Computed values

With r2SCAN, we obtain for FeGaMnV (F-43m) a volume of the unit cell (Z = 4) of 212.8 Å³.